## PaON [P4/nmm, #129]
r2SCAN+rVV10 results
volume of the conventional unit cell (6 atoms): 78.54 Å³

## Sr5CaO6 [C2/m, #12]
PBEsol results
volume of the conventional unit cell: 392.8 Å³
number of formula units Z: 2

## SrEu4Ag5 [P4/mmm, #123]
HSE06 results
unit cell volume: 299.5 Å³
number of formula units Z: 1

## Fe3Zn3As4 [Im-3m, #229]
r2SCAN+rVV10 results
volume of the conventional unit cell: 610.0 Å³
number of atoms in the cell: 40

## Pb2SnSTe2 [Imm2, #44]
PBE0 results
volume of the conventional unit cell (Z = 2): 373.9 Å³

## IrRu [C2/m, #12]
PBEsol results
unit cell volume: 109.6 Å³
number of atoms in the cell: 8

## LaCuZnAl2 [I-4m2]
PBEsol results
cell volume V: 190.4 Å³
number of atoms in the cell: 10

## VAu5As [P4/mmm, #123]
PET-OMat-S (machine-learned potential) results
remark: not the ground state
unit cell volume (7 atoms): 132.0 Å³